We ran hybrid DFT (HSE06) on Cd3Zn2Se3STe (Cm) and found that its average distance d_avg from Se to the 4 nearest atoms is 2.568 Å and its average distance d_avg from S to the 4 nearest atoms is 2.511 Å.